Simulation summary

rhombohedral ZnHfN2 (No. 166) by MS0 → volume of the conventional unit cell (hexagonal axes, Z = 3) 163.9 Å³
Fe4C (P6122) by r²SCAN → conventional cell volume (30 atoms) 318.6 Å³, volume per atom 10.62 Å³
monoclinic Ir10CoNi (No. 8) by GGA-PBEsol → unit-cell volume 326.7 Å³, number of atoms in the cell 24, volume per atom 13.61 Å³
tetragonal In4AsP3 (No. 121) by r²SCAN+rVV10 → cell volume V (16 atoms) 417.8 Å³
tetragonal V8N (No. 136) by GAM → unit cell volume 227.5 Å³, number of formula units Z 2, volume per atom 12.64 Å³
CsRbCaBrI3 (Imm2) by TPSS → volume of the unit cell (14 atoms) 684.3 Å³
orthorhombic SrMnSnO4 (No. 19) by PBE+U → unit cell volume (28 atoms) 461.7 Å³
ruthenium metal (Ru) by GFN1-xTB (tight binding) → unit-cell volume (2 atoms) 28.12 Å³